r²SCAN gives Ba2Au7In (space group P-4m2) a colour CIELAB (L*) of 79, a colour CIELAB (a*) of 2, a colour CIELAB (b*) of 10 and a colour CIELAB (C*) of 10.

r²SCAN predicts that Ba4InSbO8 (space group Cmmm) has a strongest infrared line of 353 cm-1, a strongest infrared line's intensity of 1546 km/mol, a total infrared intensity of 9816 km/mol and a highest polar longitudinal frequency of 678 cm-1.